First-principles data

Q: What does DFT-r2SCAN give for Ag3Sc2Y3 (Immm, orthorhombic)?
A: The resistivity × MFP, worst axis is 23.9 ×10⁻¹⁶ Ω m².